Formula, Symmetry, Functional, Unit cell volume (Z = 2) [Å³], Volume per atom [Å³]
cubic SiC2N4, No. 224, PET-MAD-S 1.6 (machine-learned potential), 291.4, 20.81